{"compound": "LiMgInO3(010) surface", "space_group": "Imm2", "system": "t_film = 6.4 Å", "method": "HSEsol", "surface ionization energy [eV]": 6.28}
{"compound": "ordered Zr0.5Ti0.5N", "space_group": "P4/mmm", "system": "dilute solid solution of gold", "method": "r2SCAN", "remark": "it replaces Ti; with a chemical potential of -2.86 eV for the replaced atom", "heat of solution from its element [eV]": 2.97}
{"compound": "2H-CuScO2", "space_group": "P63/mmc", "system": "Cl on O's site, in the growth that favours it most", "method": "r²SCAN with HSE06 band edges", "remark": "further charges may be stable", "formation energy with Fermi level at valence band top (charge +1) [eV]": 1.05, "formation energy with Fermi level at valence band top (charge 0) [eV]": 3.73, "formation energy with Fermi level at valence band top (charge -1) [eV]": 6.34}
{"compound": "BaCuAs", "space_group": "P-6m2", "method": "HSE06 + spin-orbit coupling", "undoped Seebeck coefficient with scattering by density of states (600 K) [μV/K]": 405, "undoped Seebeck coefficient with scattering by density of states (900 K) [μV/K]": 273}